crystal  symmetry  case  theory  result
alpha-tin(II) tungstate  -  O 1s XPS peak, reference: IrO2, in space group 136  DFT-r2SCAN  binding energy from the valence band top 529.35 eV; binding energy shift -0.65 eV; initial state part of the shift -1.64 eV; screening part of the shift 0.98 eV
strontium silver phosphide (SrAgP)  #194  Ag 3d5/2 XPS peak  DFT-HSE06  binding energy from the valence band top 367.15 eV
wurtz-stannite AgCd$_{2}$GaS$_{4}$  -  Cd 3d5/2 XPS peak  DFT-HSE06  binding energy from the valence band top 401.67 eV
CuAu-ordered Ga$_{2}$SbAs  #115  Ga 2p XPS peak, reference: gallium, in space group 64  DFT-r2SCAN  binding energy from the valence band top 1116.83 eV; binding energy shift 0.43 eV; initial state part of the shift -0.02 eV; screening part of the shift 0.45 eV